Calculated properties

| Formula | Space group | Method | Electron DOS mass mde [m_e] | Effective density of states for electrons at room temperature [cm⁻³] | Energy difference between the first and second conduction bands [eV] | Hole effective mass mp* [m_e] | Valence-band density-of-states effective mass [m_e] | Effective density of states in the valence band at room temperature [cm⁻³] |
|---|---|---|---|---|---|---|---|---|
| MgInAlF6 | P312 | r2SCAN meta-GGA | 2.0 | 7.3e+19 | 1.36 | 1.8 | 2.7 | 1.1e+20 |